[r²SCAN] Rh4CuAl5 [P4/mmm], +2.4% biaxial strain in the (001) plane: cell parameter a = 3.036 angstrom, c = 14.66 angstrom, mass density = 7.496 g/cm^3, mean nearest-neighbor separation = 2.597 angstrom, shortest Rh nearest-neighbour distance = 2.595 angstrom, largest Rh–ligand distance in the first coordination shell = 2.609 angstrom
[r²SCAN] ZnPtO3 [R3c]: directionally averaged hole effective mass (harmonic mean) = 1.889 m_e, maximum zone-centre vibrational frequency of the computational cell = 639.3 cm^-1